Computed values

## FeIn3 (P42/mnm)
PBEsol results
unit cell volume (Z = 4): 325.1 Å³

## Cr3C2N (P-62m)
r2SCAN results
unit cell volume: 48.36 Å³
number of atoms in the cell: 6
volume per atom: 8.060 Å³

## Ca2MgAsSb (Cmc21)
HSE06 results
unit cell volume: 560.7 Å³
number of atoms in the cell: 20

## ZnLa3O (Pm-3m)
SG4 results
unit cell volume (Z = 1): 121.0 Å³

## cristobalite-type boron phosphate
PBE results
unit cell volume: 132.3 Å³
number of formula units Z: 2

## TaRh2B4 (Immm)
HSE06 results
unit cell volume: 131.0 Å³
number of atoms in the cell: 14

## CaPd4Al3 (R-3m)
r2SCAN results
unit cell volume (hexagonal axes, Z = 3): 405.1 Å³

## Sc4Co7Ge6 (Im-3m)
LDA results
unit cell volume (34 atoms): 449.5 Å³

## Lu2RuO6 (P-1)
HSE06 results
unit cell volume (Z = 2): 222.1 Å³

## InGaS2Se (Cm)
PBEsol results
unit cell volume: 243.2 Å³
number of atoms in the cell: 10

## Nb5W4Co (P4/mmm)
r2SCAN results
remark: not the ground state; doubtful
unit cell volume: 163.4 Å³
number of formula units Z: 1

## Sc2HfZn (P4/mmm)
PBEsol results
unit cell volume (Z = 1): 80.49 Å³

## rock-salt tin antimonide (Fm-3m)
r2SCAN results
unit cell volume (Z = 4): 231.4 Å³

## BaAu2ZnIn (I-4m2)
PET-OMat-S (machine-learned potential) results
unit cell volume (10 atoms): 255.2 Å³
volume per atom: 25.52 Å³

## Zr4Si4Te2SeS (I4mm)
r2SCAN+rVV10 results
unit cell volume: 480.8 Å³
number of atoms in the cell: 24

## GaAlSb2 (R3m)
PBEsol results
unit cell volume (hexagonal axes): 346.4 Å³
number of formula units Z: 3

## BiAuI4 (P2/m)
PBE results
unit cell volume: 264.6 Å³
number of formula units Z: 1

## Pb2GeSSe5 (P3m1)
rVV10 results
unit cell volume: 228.6 Å³
number of formula units Z: 1

## Ta2NiB2 (P4/mbm)
PBE results
unit cell volume (Z = 2): 112.9 Å³

## TaWIr6 (P-6m2)
r2SCAN+D3(BJ) results
unit cell volume: 115.7 Å³
number of formula units Z: 1

## LaNiZn (P-62m)
PET-OMat-S (machine-learned potential) results
unit cell volume: 179.9 Å³
number of atoms in the cell: 9

## ruthenium monosilicide (RuSi) (C2/m)
vdW-DF-cx results
unit cell volume: 119.3 Å³
number of atoms in the cell: 8

## TiCoGe (P-62m)
PET-OMat-S (machine-learned potential) results
unit cell volume: 123.9 Å³
number of atoms in the cell: 9

## CaCd2Ge2 (I4/mmm)
r2SCAN results
unit cell volume (10 atoms): 228.8 Å³
volume per atom: 22.88 Å³